Co2MoTiSi2 (I-42d) by r2SCAN+rVV10 => net moment 0.00 μB/atom
TaKSi2O7 (P4bm) by r²SCAN => net moment 0.00 μB/atom
Zr4AlSe8 (F-43m) by r2SCAN+rVV10 => net moment 0.00 μB/atom
VKTeO6 (P-31c) by r²SCAN => net moment 0.00 μB/atom
RhZnSr2O6 (Fm-3m) by r²SCAN => net moment 0.00 μB/atom
MnCd3Se4 (P-42m) by N12 => net moment 0.00 μB/atom
magnesium metaborate (C2/c) by r²SCAN => net moment 0.00 μB/atom
PbMn3 (Fm-3m) by HSE (remark: not the ground state) => net moment 3.25 μB/atom
CoRb4Br6 (Cc) by r2SCAN+U+rVV10 => net moment 0.00 μB/atom
SrAuSi3 (I4mm) by r²SCAN => net moment 0.00 μB/atom
α-Cr2SrO4 by r2SCAN+U => net moment 0.00 μB/atom
Au4Cu3Mn2 (C2/m) by r²SCAN => net moment 0.96 μB/atom